Calculated properties

Within r2SCAN, hexagonal BaGa2Sn3 [P6/mmm] is found to have a conventional cell volume (Z = 1) of 169.8 Å³.
orthorhombic AlWTiHf2N5 [Imm2] was studied in PBEsol, where its conventional cell volume (20 atoms) equals 202.3 Å³ and its volume per atom equals 10.12 Å³.
monoclinic NaBiP2S6 [P21] was studied in r2SCAN, where its conventional cell volume (Z = 2) equals 460.6 Å³ and its volume per atom equals 23.03 Å³.
Within PBEsol, ZrAuSn [Pnma] is found to have a conventional cell volume (Z = 4) of 242.2 Å³.